## Br6Cl2Fe2Pd (#147)
r2SCAN+U+rVV10 shifted to the HSE06 gap results
zero-frequency electronic refractive index: 2.21
high-frequency dielectric constant ε∞: 4.90
index of refraction n for 589 nm light: 2.65
optical birefringence (λ → ∞): 0.032
optical anisotropy Δn (589 nm): 0.163
photon energy hν at the 1 per micron onset of direct absorption: 2.34 eV

## LiO2Sb (#14)
r2SCAN+rVV10 shifted to the HSE06 gap results
zero-frequency electronic refractive index: 1.97
high-frequency dielectric constant ε∞: 3.89
index of refraction n for 589 nm light: 2.04
optical birefringence (λ → ∞): 0.087
optical anisotropy Δn (589 nm): 0.104
Abbe no.: 20